Computed values

rhombohedral AgInO2(01-12) deposited on cubic GaP(110) by r2SCAN+rVV10 with HSE06 band edges => valence offset (film less substrate) -1.26 eV, conduction offset (film less substrate) -1.86 eV
P63/mmc WSe2(0001) on P-3m1 SnSe2(0001) by r2SCAN+rVV10 (remark: this method missed its lab check) => valence offset (film less substrate) 0.84 eV, conduction offset (film less substrate) 1.01 eV
P4/nmm LaOBr(001) on F-43m InP(100) by r2SCAN+rVV10 with HSE06 band edges => valence offset (film less substrate) -2.58 eV, conduction offset (film less substrate) 1.06 eV
ferroelectric orthorhombic ZrO2(110) deposited on monoclinic As2Se3(010) by r2SCAN+rVV10 with HSE06 band edges => valence offset (film less substrate) -1.80 eV, conduction offset (film less substrate) 1.73 eV
hexagonal InN(10-10) deposited on orthorhombic Ta3N5(110) by r2SCAN+rVV10 with HSE06 band edges => valence offset (film less substrate) -0.07 eV, conduction offset (film less substrate) -1.62 eV
R-3m NaHoS2(0001) on I-42d CuInS2(101) by r2SCAN+rVV10 with HSE06 band edges (remark: 4f levels left out) => valence offset (film less substrate) 1.16 eV, conduction offset (film less substrate) 3.09 eV
cubic GaSb(110) deposited on cubic InAs(110) by r2SCAN+rVV10 with dielectric-dependent hybrid r2SCAN band edges => valence offset (film less substrate) 0.58 eV; vs lab value: the interface of GaSb with InAs: valence band offset 0.51 eV (GaSb's edge is the higher, (001) face)
tetragonal TeO2(110) deposited on cubic AlP(111)A by r2SCAN+rVV10 with HSE06 band edges => valence offset (film less substrate) -1.35 eV, conduction offset (film less substrate) 0.51 eV
cubic Dy2O3(110) deposited on monoclinic Lu2WO6(001) by r2SCAN+rVV10 with HSE06 band edges (remark: 4f levels left out) => valence offset (film less substrate) 0.16 eV, conduction offset (film less substrate) 0.91 eV
F-43m GaN(111)A on P-3m1 SnS2(0001) by r2SCAN+rVV10 with HSE06 band edges => valence offset (film less substrate) -0.741 eV, conduction offset (film less substrate) -0.0207 eV
F-43m CdTe(110) on P42/mnm GeO2(100) by r2SCAN+rVV10 with HSE06 band edges => valence offset (film less substrate) 3.36 eV, conduction offset (film less substrate) 0.90 eV
I-42d CdGeAs2(110) on I-42d AgAlSe2(110) by r2SCAN+rVV10 with dielectric-dependent hybrid r2SCAN band edges (remark: not checked against measurements) => valence offset (film less substrate) 1.23 eV, conduction offset (film less substrate) -1.09 eV
ferroelectric orthorhombic ZrO2(210) deposited on monoclinic BiO2(100) by r2SCAN+rVV10 with HSE06 band edges => valence offset (film less substrate) -0.182 eV, conduction offset (film less substrate) 3.01 eV
orthorhombic PtF4(110) deposited on hexagonal MoS2(0001), lattice match 2 by r2SCAN+rVV10 with HSE06 band edges => valence offset (film less substrate) -1.72 eV, conduction offset (film less substrate) 0.137 eV
anti-bixbyite Mg3P2(110) deposited on cubic MgAl2O4(110) by r2SCAN+rVV10 with HSE06 band edges => valence offset (film less substrate) 3.48 eV, conduction offset (film less substrate) -1.56 eV
Pa-3 RuS2(100) on Fd-3m Si(110), fit 2 by r2SCAN+rVV10 with HSE06 band edges => valence offset (film less substrate) -1.14 eV, conduction offset (film less substrate) -0.504 eV